We ran r2SCAN on Mg2MnIn3S8 [C2/m] and found that its vib. entropy (50 K) is 39 J/(mol K), its vib. entropy (100 K) is 125 J/(mol K), its vib. entropy (200 K) is 290 J/(mol K), its vib. entropy (298 K) is 410 J/(mol K), its vib. entropy (600 K) is 641 J/(mol K) and its vib. entropy (1000 K) is 818 J/(mol K). We ran r2SCAN on Bi2 Sc3 Zr1 [P-4m2, #115] and found that its energy above the convex hull is 20 meV/atom, its energy of cohesion is 4.33 eV atom⁻¹, its density of states at the Fermi energy is 0.81 per eV per atom, its γ_band is 11.52 mJ/(mol K²), its mass density is 7.28 g/cm3 and its energy of formation including the spin-orbit interaction is -0.573 eV atom⁻¹. We ran r2SCAN+U on Nd2NiO4 [P42/ncm] and found that its constant-volume heat capacity at 50 K is 27.3 J/(mol K), its constant-volume heat capacity at 100 K is 69.3 J/(mol K), its constant-volume heat capacity at 200 K is 121.1 J/(mol K), its constant-volume heat capacity at 298 K is 144.9 J/(mol K), its constant-volume heat capacity at 600 K is 165.9 J/(mol K) and its constant-volume heat capacity at 1000 K is 171.5 J/(mol K). When Hf1 S8 Sn1 V2 [P2/m, #10] is calculated with PBEsol+DMFT, the electronic specific-heat coefficient γ is 60.02 mJ/(mol K²). We ran r2SCAN on Al1 Ba2 Sn4 Zn3 [P-4m2, #115] and found that its energy above the convex hull is 8 meV/atom, its energy of cohesion is 2.96 eV atom⁻¹, its density of states at the Fermi energy is 0.19 per eV per atom, its γ_band is 4.5 mJ/(mol K²), its mass density is 6.21 g/cm3 and its energy of formation including the spin-orbit interaction is -0.448 eV atom⁻¹. We ran r2SCAN on Ga1 Ni1 Rh2 Sc4 [R-3m, #166] and found that its energy above the convex hull is 57 meV/atom, its energy of cohesion is 5.09 eV atom⁻¹, its density of states at the Fermi energy is 0.53 per eV per atom, its γ_band is 10.00 mJ/(mol K²) and its mass density is 6.30 g/cm3. When Rb3PaU2Te6 [C2/m] is calculated with r2SCAN+rVV10, the energy above the convex hull is 10 meV/atom, the energy of cohesion is 4.24 eV atom⁻¹, the density of states at the Fermi energy is 0.29 per eV per atom, the γ_band is 8.2 mJ/(mol K²), the mass density is 6.31 g/cm3 and the energy of formation including the spin-orbit interaction is -1.182 eV atom⁻¹. We ran PBEsol+DMFT on a (110) film of Co4Ni (about 8 Å thick ({210} on the underlying cubic axes), with Cu for the outermost Co) and found that its electronic specific-heat coefficient γ is 89.55 mJ/(mol K²). We ran r2SCAN on ordered Mg0.5Zn1.5Rh [P21/m, #11] and found that its energy of cohesion is 3.26 eV atom⁻¹, its density of states at the Fermi energy is 0.38 per eV per atom, its γ_band is 2.70 mJ/(mol K²) and its mass density is 8.39 g/cm3. We ran r2SCAN on Au4 S3 Tl2 [Pmmn, #59] and found that its vib. entropy (50 K) is 115.2 J/(mol K), its vib. entropy (100 K) is 213.3 J/(mol K), its vib. entropy (200 K) is 339.3 J/(mol K), its vib. entropy (298 K) is 421.2 J/(mol K), its vib. entropy (600 K) is 573.3 J/(mol K) and its vib. entropy (1000 K) is 686.7 J/(mol K). We ran r2SCAN on HfNiRhZn [I-4m2] and found that its energy above the convex hull is 46 meV/atom, its energy of cohesion is 5.10 eV atom⁻¹, its density of states at the Fermi energy is 0.31 per eV per atom, its γ_band is 2.92 mJ/(mol K²), its mass density is 11.68 g/cm3 and its energy of formation including the spin-orbit interaction is -0.626 eV atom⁻¹. When Ca2NiNbO6 [P21/m] is calculated with r2SCAN+U, the energy above the convex hull is 44 meV/atom, the density of states at the Fermi energy is 0.17 per eV per atom, the γ_band is 4.0 mJ/(mol K²) and the mass density is 4.76 g/cm3. When Ga1 La2 Zn1 [Fm-3m, #225] is calculated with r2SCAN, the energy above the convex hull is 25 meV/atom, the energy of cohesion is 3.53 eV atom⁻¹, the density of states at the Fermi energy is 0.97 per eV per atom, the γ_band is 9.12 mJ/(mol K²) and the mass density is 6.42 g/cm3. When amorphous Al50Bi50 oxide is calculated with r2SCAN+rVV10 (remark: a learned potential made the glass), the vibrational entropy at 300 K is 2.60 k_B per atom and the zero point energy EZP is 69.6 meV/atom. When AgGe2AsSe6 [C2/c] is calculated with r2SCAN+rVV10, the vib. entropy (50 K) is 76 J/(mol K), the vib. entropy (100 K) is 174 J/(mol K), the vib. entropy (200 K) is 315 J/(mol K), the vib. entropy (298 K) is 408 J/(mol K), the vib. entropy (600 K) is 578 J/(mol K) and the vib. entropy (1000 K) is 704 J/(mol K). When Mo1 Pd5 [P-62m, #189] is calculated with r2SCAN, the energy above the convex hull is 46 meV/atom, the energy of cohesion is 4.40 eV atom⁻¹, the density of states at the Fermi energy is 0.99 per eV per atom, the γ_band is 13.98 mJ/(mol K²) and the mass density is 11.71 g/cm3.